r²SCAN gives Y<sub>3</sub>IrPt<sub>2</sub>Sn<sub>3</sub> in P-62m a formation energy relative to the convex hull of 0.0 meV/atom, a cohesive energy (E<sub>coh</sub>) of 5.64 eV atom⁻¹, a N(E<sub>F</sub>) of 0.39 per eV per atom, a γ<sub>bare</sub> of 8.28 mJ/(mol K²), a volumetric mass density of 10.36 g cm⁻³ and an E<sub>form</sub> (SOC) of -1.115 eV atom⁻¹.

r²SCAN gives LaDy<sub>3</sub>S<sub>6</sub> in P2<sub>1</sub>/m a S<sub>vib</sub>(50 K) of 35 J/(mol K), a S<sub>vib</sub>(100 K) of 108 J/(mol K), a S<sub>vib</sub>(200 K) of 235 J/(mol K), a S<sub>vib</sub>(298 K) of 324 J/(mol K), a S<sub>vib</sub>(600 K) of 492 J/(mol K) and a S<sub>vib</sub>(1000 K) of 618 J/(mol K).

r²SCAN, harmonic, at constant volume predicts that CaCuIn<sub>5</sub> in P4/mmm has a harmonic vibrational heat capacity at 298 K calculated with r2SCAN of 170.1 J/(mol K).

r²SCAN gives AlTi4N3 in P63/mmc a λ<sub>ep</sub> of 0.12, a partial λ of the lowest three phonon branches relative to λ<sub>tot</sub> of 10 %, a superconducting critical temperature T<sub>c</sub> of 0.00 K, an anisotropic T<sub>c</sub> of 0.00 K, a Sommerfeld constant γ including the electron-phonon factor (1 + λ) of 2.8 mJ/(K² mol of formula units) and an electronic density of states N(E<sub>F</sub>) for both spin directions of 0.13 per eV per atom. Experimentally, AlTi4N3 (P63/mmc) has a Sommerfeld coefficient of 8.08 mJ/(mol K²).

r²SCAN gives Y<sub>2</sub>Ni<sub>3</sub>AgSn<sub>4</sub> in P-4m2 a formation energy relative to the convex hull of 58 meV/atom, a cohesive energy (E<sub>coh</sub>) of 4.26 eV atom⁻¹, a N(E<sub>F</sub>) of 0.42 per eV per atom, a γ<sub>bare</sub> of 9.9 mJ/(mol K²), a volumetric mass density of 7.78 g cm⁻³ and an E<sub>form</sub> (SOC) of -0.447 eV atom⁻¹.

r²SCAN predicts that Ba<sub>3</sub>ZnIn<sub>4</sub> in Pmmn has a formation energy relative to the convex hull of 37 meV/atom, a cohesive energy (E<sub>coh</sub>) of 2.68 eV atom⁻¹, a N(E<sub>F</sub>) of 0.45 per eV per atom, a γ<sub>bare</sub> of 8.56 mJ/(mol K²) and a volumetric mass density of 5.58 g cm⁻³.

PBEsol+DMFT predicts that CuO2F in C2221 (-2% biaxial strain in the (001) plane) has an electronic specific heat coefficient C<sub>el</sub>/T of 2.432 mJ/(mol K²).

r²SCAN+rVV10 gives Al<sub>0.51</sub>Si<sub>0.49</sub>O<sub>1.745</sub> glass (remark: a learned potential made the glass) a vibrational entropy at 300 K of 1.66 k_B per atom and a zero-point energy (ZPE) of 98.1 meV/atom.